DFT results

monoclinic C10H16Cl4Se [C2/c]
functional: r2SCAN + SOC
SOC-induced valence-band spin splitting: 0.00 meV
valence-band spin-splitting strength α_v: 0.00 eV Å
spin-splitting energy ΔE (CB): 0.00 meV
conduction-band spin-splitting coefficient α: 0.00 eV Å

tetragonal Sr23Si8XeO40 [P4]
functional: DFT (r2SCAN)
heat of formation: -3.1 eV per atom

Ti3W13 [Amm2], (122) surface
functional: DFT (r2SCAN)
surface energy: 3.6 J m⁻²

Tl2CuPu3O12 [C2/m]
functional: hybrid DFT (HSE06)
calculated E_g: 2.4 eV

hexagonal ZnTi6Te2 [P-62m]
functional: DFT (r2SCAN)
mean Ti Bader volume: 13.4 Å3
mean Zn Bader volume: 21.3 Å3
mean Te Bader volume: 29.9 Å3

RbAlP [C2/m]
functional: hybrid DFT (HSE06)
calculated direct gap E_g^dir: 1.62 eV

orthorhombic WUB4 [Pbam]
functional: DFT (r2SCAN)
elastic constant C11: 497 GPa
elastic constant C12: 66.1 GPa
elastic constant C13: 153 GPa
elastic constant C22: 520 GPa
elastic constant C23: 157 GPa
elastic constant C33: 406 GPa

CaMn3O5 [P21/m]
functional: r2SCAN+U
mean Bader effective charge Q_B of Ca: 1.58 e
mean Bader effective charge Q_B of Mn: 1.69 e
mean Bader effective charge Q_B of O: -1.33 e